Computed values

Na3BiMg2O6 (space group C2/m), at 600 K
functional: r2SCAN meta-GGA
phonon thermal conductivity: 3.0 W m-1 K-1
isotope-pure lattice thermal conductivity (LTC): 3.0 W m-1 K-1
κ_lat (grain size 100 nm): 2.5 W m-1 K-1
lattice heat diffusivity: 0.87 mm²/s
volumetric heat capacity at constant volume: 3.40 MJ/(m³ K)
specific-heat-weighted anharmonic phonon linewidth in percent of frequency: 3.9

sodalite-type Al6Ca4O13, absolute temperature 600 K
functional: r2SCAN meta-GGA
phonon thermal conductivity: 3.3 W m-1 K-1
isotope-pure lattice thermal conductivity (LTC): 3.5 W m-1 K-1
κ_lat (grain size 100 nm): 2.5 W m-1 K-1
lattice heat diffusivity: 1.3 mm²/s
volumetric heat capacity at constant volume: 2.51 MJ/(m³ K)
specific-heat-weighted anharmonic phonon linewidth in percent of frequency: 3.2